We ran HSE06 on rhombohedral Mg2Cr3VS8 (R-3m) and found that its electronic part of the relative permittivity (εel) is 6.60, its index of refraction (n) is 2.57, its linear birefringence is 0.005, its normal-incidence reflectivity from ε∞ is 0.193 and its electronic part of the polarisability (αel) is 41.3 Å³ per formula unit.
We ran HSE06 on triclinic C8HCsN4O2 (P-1) and found that its theoretical bandgap is 2.42 eV.
When the (101) surface of Mn3FeCo4 (P4/mmm) (ending in Co over Mn, Co, Mn, Co and Mn) is calculated with r2SCAN, the electron work function is 3.87 eV.
When a substitutional Zn impurity at the Ga site (Zn_Ga) in monoclinic MgGa4O7 (C2/c) (frac. coords [0.12, 0.44, 0.71], Wyckoff symbol 8f) is calculated with r²SCAN with HSE06 band edges, the zero-phonon line (ZPL) for electron capture at q = 0 is 2.84 eV, the Franck-Condon shift dFC for capture of an electron by a center of charge 0 is 1.05 eV, the ⟨ħω⟩ (e⁻ capture, initial q = 0) is 57 meV, the lower bound on the Huang–Rhys factor S for electron capture in charge state 0 is 18.5, the classical barrier height Eb for radiationless electron capture at defect charge 0 is 0.76 eV and the luminescence band maximum for radiative capture of an electron by the defect with charge 0 is 1.79 eV.
We ran MACE-MPA-0 (machine-learned potential) on B2 CoGa (remark: without LO-TO splitting) and found that its highest phonon wavenumber at q = 0 (without LO–TO splitting) is 208 cm^-1.
When the (010) surface of La2PdIn2 (C2/m) (6.0 Å film) is calculated with r²SCAN+SOC, the density of states within about 0.2 eV of the Fermi energy is 0.733 states/eV per atom.
We ran r2SCAN on monoclinic Cs3Sr(AsO4)2 (C2/m) and found that its E above hull is 55 meV atom⁻¹, its E_coh is 4.23 eV atom⁻¹ and its ρ_calc is 4.61 g/cm^3.
When PbFCl-type EuOCl (P4/nmm) is calculated with r2SCAN, the Im ε_inter at ħω = 0.5 eV is 4.7, the Im ε_inter at ħω = 0.75 eV is 3.1, the Im ε_inter at ħω = 1 eV is 2.0, the Im ε_inter at ħω = 1.25 eV is 1.1, the Im ε_inter at ħω = 1.5 eV is 1.2 and the Im ε_inter at ħω = 2 eV is 1.3.
We ran r²SCAN+rVV10 on a film of Ag(001) on Al-terminated 211 MAX-structured Ti2AlC(0001) and found that its work of separation (WoS) is 2.21 J/m2, its work of adhesion (capped at twice the metal surface energy) is 2.21 J/m2, its wetting angle θ is 45 deg and its vertical distance across the interface is 2.00 Å.
When trigonal Cs2LaCeS4 (P-3m1) is calculated with r²SCAN+rVV10, the m*_DOS (electrons) is 1.0 m_0, the effective density of states for electrons at T = 300 K is 2.7e+19 cm⁻³, the CB1–CB2 separation within the CBM spin channel is 0.12 eV, the E_CBM(opposite spin) − E_CBM is 0.06 eV, the valence-band hole effective mass is 40 m_0 and the hole density-of-states effective mass is 13 m_0.
We ran HSE06 with spin–orbit coupling on holes in orthorhombic Na3POS3 (Cmc2_1) (remark: The holes are so heavy that they may hop rather than move in bands, which the calculation assumes) and found that its Seebeck coefficient at 600 K and a carrier concentration of 1e+18 cm⁻³ is 786 μV K⁻¹, its Seebeck coefficient at 600 K and a carrier concentration of 1e+19 cm⁻³ is 588 μV K⁻¹, its Seebeck coefficient at 600 K and a carrier concentration of 1e+20 cm⁻³ is 390 μV K⁻¹ and its Seebeck coefficient at 600 K and a carrier concentration of 1e+21 cm⁻³ is 195 μV K⁻¹.
We ran the study of a defect (r²SCAN, against HSE06's band edges) on an interstitial H atom (H_i) in orthorhombic InAl3Sb4 (Pmn2_1) and found that its defect formation energy for a midgap Fermi level, minimized over the allowed atomic chemical potentials is 1.73 eV.
We ran r²SCAN with spin–orbit coupling on tetragonal CrNiRh6 (P4/mmm) and found that its magnetic anisotropy energy density is -0.34 MJ/m³ and its E_MAE is -0.11 meV per magnetic atom.
When LiSmSi (P4/nmm) is calculated with r²SCAN+rVV10, the ΔHf is -0.62 eV atom⁻¹.
We ran r2SCAN on Ba2NpNbO6 (C2/m) and found that its net magnetic moment μ is 0.40 μB/atom.
We ran r2SCAN on Na3Sc2InO6 (C2/m) and found that its theoretical min. direct gap is 4.40 eV.
Measurements on ZnF2 (P42/mnm) find a bulk modulus of 105.2 GPa (adiabatic). We ran vdW-DF2 on rutile ZnF2 (P4_2/mnm) and found that its compression modulus is 95 GPa.
When trigonal CaZrTeO6 (P-31c) is calculated with r2SCAN, the magnitude of e²qQ/h at the Zr site is 40.6 MHz, the highest zero-field quadrupole resonance frequency of the Zr nuclei is 12.2 MHz, the Vzz(Te) is 1.55 ×10²¹ V/m², the asymmetry parameter of the electric field gradient at Te is 0.00, the Vzz(O) is 9.96 ×10²¹ V/m² and the asymmetry parameter of the electric field gradient at O is 0.21.
We ran r2SCAN on tetragonal AgGaAl6 (P4/mmm) and found that its Al 3p PDOS per atom integrated over occupied states is 2.1 and its band center ε_3p − EF of occupied Al states is -4.38 eV.
We ran r2SCAN on zircon-type HoPO4 (T = 300 K) and found that its cutoff frequency for 50% of the phonon heat transport is 72 cm^-1 and its cutoff frequency for 90% of the phonon heat transport is 159 cm^-1.
When rhombohedral Na2SrBe2F8 (R-3m) is calculated with HSE06, the cell volume per atom is 11.7 Å3/atom.
When cubic Zr3Ni6Zn2 (Im-3m) is calculated with r2SCAN, the Fermi-level DOS projected onto Zr 4d orbitals (per eV per Zr atom) is 0.83, the Fermi-level DOS projected onto Ni 3d orbitals (per eV per Ni atom) is 0.43 and the Fermi-level DOS projected onto Zn 3d orbitals (per eV per Zn atom) is 0.010.
We ran LDA on rhombohedral Ta2Nb3Ti2 (R-3m) (in the unit cell of Ta2W3Ti2) and found that its theoretical bandgap is 0.00 eV.
When tetragonal CrTaNbO6 (P4_2nm) is calculated with r²SCAN+U, the me* is 1.90 m_0.